Computed values

crystal  space group  system  theory  result
SnGe3Te4  Pmn21  (010) surface, ending in Ge over SnTe4  r2SCAN+rVV10  displacement of surface germanium atoms away from the middle of the slab -0.45 angstrom
AlMnO5Y  Pbam  (100) surface, terminated by 2 O, with Y beneath  r2SCAN+U  displacement of surface oxygen atoms away from the middle of the slab -0.03 angstrom
delta-Al3Ni2  P-3m1  (0001) surface, Al-terminated, with Ni beneath  DFT-r2SCAN  displacement of surface aluminum atoms away from the middle of the slab -0.05 angstrom
indium(II) telluride  Fm-3m  (110) surface, terminated by a half layer of InTe, with InTe beneath  r2SCAN+rVV10  displacement of surface indium atoms away from the middle of the slab -0.21 angstrom; displacement of surface tellurium atoms away from the middle of the slab 0.05 angstrom
ErNi2B2  C2/c  (310) surface, ending in NiB2 over Er  DFT-r2SCAN  displacement of surface nickel atoms away from the middle of the slab -0.41 angstrom
B9Rb4S9  P-1  (001) surface, Rb-terminated, with S beneath  DFT-r2SCAN  displacement of surface rubidium atoms away from the middle of the slab -0.07 angstrom
RhZr  Cmcm  (001) surface, RhZr-terminated, with RhZr beneath  DFT-r2SCAN  displacement of surface rhodium atoms away from the middle of the slab -0.14 angstrom
Sr2Ni(SeO3)3  P-1  (010) surface, ending in O over SrSe  r2SCAN+U  displacement of surface oxygen atoms away from the middle of the slab -0.10 angstrom
GaOY3  Cmcm  (130) surface, Ga-terminated, with Y beneath  DFT-r2SCAN  displacement of surface gallium atoms away from the middle of the slab -0.14 angstrom